DFT results

compound; space group; theory; result
Pd₂CuAgF₈; P1̄; r²SCAN; "distance to the convex hull 63 meV per atom; E_coh 3.30 eV per atom; N(EF) 0.34 per eV per atom; unrenormalized Sommerfeld coefficient γ0 9.6 mJ/(mol K²); density 5.59 g/cm^3"
Al₂AgCu₂; P4/mbm; r²SCAN; "distance to the convex hull 100 meV per atom; E_coh 3.66 eV per atom; N(EF) 0.22 per eV per atom; unrenormalized Sommerfeld coefficient γ0 2.55 mJ/(mol K²); density 6.77 g/cm^3"
InAlO2; P63/mmc; PET-OMAD-S (machine-learned potential); S_298.15 74.64 J/(mol K)
MnCu6Ge2; C2/m; r²SCAN; "distance to the convex hull 78 meV per atom; E_coh 3.78 eV per atom; N(EF) 0.35 per eV per atom; unrenormalized Sommerfeld coefficient γ0 7.47 mJ/(mol K²); density 8.00 g/cm^3"